Computed values

| Compound | Space group | Functional | Unit cell volume [Å³] | Number of atoms in the cell |
|---|---|---|---|---|
| CTe2 | Pbcn | r2SCAN+D3(BJ) | 419.3 | 12 |